DFT results

Within r2SCAN meta-GGA, Ni3Zn4 (R-3m) is found to have a colour parameter L* of 78, a redness (a*) of 3, a b* of 11 and a metric chroma C*$_{ab}$ of 12. Within r2SCAN meta-GGA, GaZnCu$_3$ (Cmcm, No. 63) is found to have a colour parameter L* of 85, a redness (a*) of 7, a b* of 13 and a metric chroma C*$_{ab}$ of 15. HfTaNb14 (Cmmm) was studied in r2SCAN meta-GGA, where its colour parameter L* equals 77, its redness (a*) equals 3, its b* equals -2 and its metric chroma C*$_{ab}$ equals 3. Within r2SCAN meta-GGA, SnGa$_{10}$Zn$_2$ (Fmmm, No. 69) is found to have a colour parameter L* of 96, a redness (a*) of 0.00, a b* of 0.00 and a metric chroma C*$_{ab}$ of 0.00. IrBa$_3$Cl$_2$ (C2/m, No. 12) was studied in r2SCAN+rVV10, where its colour parameter L* equals 61, its redness (a*) equals 2, its b* equals -8 and its metric chroma C*$_{ab}$ equals 8. Within r2SCAN meta-GGA, AuCo$_4$Zr (F$\bar{4}$3m, No. 216) is found to have a colour parameter L* of 79, a redness (a*) of 2, a b* of 1 and a metric chroma C*$_{ab}$ of 2. Ta2WMo6 (C2/m) was studied in r2SCAN meta-GGA, where its colour parameter L* equals 81, its redness (a*) equals 1, its b* equals 0.00 and its metric chroma C*$_{ab}$ equals 1. Within r2SCAN+rVV10, Sr3Sc2HfAs6 (C2/m) is found to have a colour parameter L* of 65, a redness (a*) of -2, a b* of 5 and a metric chroma C*$_{ab}$ of 5. SnPd$_3$Mg$_2$ (R$\bar{3}$m, No. 166) was studied in r2SCAN meta-GGA, where its colour parameter L* equals 85, its redness (a*) equals -3, its b* equals 11 and its metric chroma C*$_{ab}$ equals 11. YFe2C2 (Fddd) was studied in r2SCAN meta-GGA, where its colour parameter L* equals 78, its redness (a*) equals -3, its b* equals 9 and its metric chroma C*$_{ab}$ equals 9. C$_{18}$H$_8$N$_4$Se$_2$Te$_2$ (P$\bar{1}$, No. 2) was studied in r2SCAN+rVV10, where its colour parameter L* equals 45, its redness (a*) equals 14, its b* equals 7 and its metric chroma C*$_{ab}$ equals 16. Ga$_4$In$_5$ (C2/m, No. 12) was studied in r2SCAN meta-GGA, where its colour parameter L* equals 94, its redness (a*) equals 0.00, its b* equals -1 and its metric chroma C*$_{ab}$ equals 1. Within r2SCAN meta-GGA, Ga$_6$MoTi (P4/mmm, No. 123) is found to have a colour parameter L* of 78, a redness (a*) of -1, a b* of -1 and a metric chroma C*$_{ab}$ of 1. Within r2SCAN meta-GGA, Ir$_4$Sr$_2$Ge$_3$Sb (P$\bar{4}$m2, No. 115) is found to have a colour parameter L* of 78, a redness (a*) of 4, a b* of 8 and a metric chroma C*$_{ab}$ of 9. BiSc2MoO8 (Cmmm) was studied in r2SCAN meta-GGA, where its colour parameter L* equals 52, its redness (a*) equals -4, its b* equals -3 and its metric chroma C*$_{ab}$ equals 5. CaSr$_2$SiO (P4/mmm, No. 123) was studied in r2SCAN meta-GGA, where its colour parameter L* equals 65, its redness (a*) equals 1, its b* equals -2 and its metric chroma C*$_{ab}$ equals 2. MgPt5Ag2 (I4/mmm) was studied in r2SCAN meta-GGA, where its colour parameter L* equals 85, its redness (a*) equals 0.00, its b* equals 3 and its metric chroma C*$_{ab}$ equals 3. NiAl (R-3) was studied in r2SCAN meta-GGA, where its colour parameter L* equals 74, its redness (a*) equals 1, its b* equals -1 and its metric chroma C*$_{ab}$ equals 1. Within r2SCAN meta-GGA, Zn$_2$Rh$_3$Nb (Cmmm, No. 65) is found to have a colour parameter L* of 76, a redness (a*) of -1, a b* of -3 and a metric chroma C*$_{ab}$ of 3. Within r2SCAN meta-GGA, Y2Ni4CuGa3 (P-4m2) is found to have a colour parameter L* of 80, a redness (a*) of 0.00, a b* of 1 and a metric chroma C*$_{ab}$ of 1. Within r2SCAN meta-GGA, TaHf$_5$C$_4$ (C2/m, No. 12) is found to have a colour parameter L* of 73, a redness (a*) of 0.00, a b* of 8 and a metric chroma C*$_{ab}$ of 8. Within r2SCAN meta-GGA, Ga$_9$Ni$_2$Sr$_3$ (Immm, No. 71) is found to have a colour parameter L* of 79, a redness (a*) of -2, a b* of 4 and a metric chroma C*$_{ab}$ of 4. Au$_2$RhMg$_8$ (C2/m, No. 12) was studied in r2SCAN meta-GGA, where its colour parameter L* equals 85, its redness (a*) equals -1, its b* equals -4 and its metric chroma C*$_{ab}$ equals 4. LaGe (Cmcm, No. 63) was studied in r2SCAN meta-GGA, where its colour parameter L* equals 72, its redness (a*) equals 3, its b* equals 0.00 and its metric chroma C*$_{ab}$ equals 3. Ga$_2$Ru$_3$Hf$_2$ (C2/m, No. 12) was studied in r2SCAN meta-GGA, where its colour parameter L* equals 75, its redness (a*) equals -1, its b* equals 1 and its metric chroma C*$_{ab}$ equals 1. Within r2SCAN meta-GGA, PdAs$_4$ (P2$_1$/c, No. 14) is found to have a colour parameter L* of 71, a redness (a*) of -1, a b* of -2 and a metric chroma C*$_{ab}$ of 2. Within r2SCAN meta-GGA, Ti2VMo3 (Cmmm) is found to have a colour parameter L* of 80, a redness (a*) of -1, a b* of 1 and a metric chroma C*$_{ab}$ of 2. Y5Rh2Ag (I4/mcm) was studied in r2SCAN meta-GGA, where its colour parameter L* equals 78, its redness (a*) equals 1, its b* equals 4 and its metric chroma C*$_{ab}$ equals 4. Within r2SCAN meta-GGA, IrSrSi$_3$ (I4mm, No. 107) is found to have a colour parameter L* of 80, a redness (a*) of 1, a b* of 11 and a metric chroma C*$_{ab}$ of 11. Within r2SCAN meta-GGA, Pt$_2$YBaP$_2$ (P$\bar{3}$m1, No. 164) is found to have a colour parameter L* of 71, a redness (a*) of -2, a b* of 17 and a metric chroma C*$_{ab}$ of 17. Within r2SCAN meta-GGA, InCu$_2$Ca$_2$ (Cmmm, No. 65) is found to have a colour parameter L* of 82, a redness (a*) of 0.00, a b* of 15 and a metric chroma C*$_{ab}$ of 15. Within r2SCAN meta-GGA, VPt7 (I4/mmm) is found to have a colour parameter L* of 87, a redness (a*) of 1, a b* of 2 and a metric chroma C*$_{ab}$ of 2.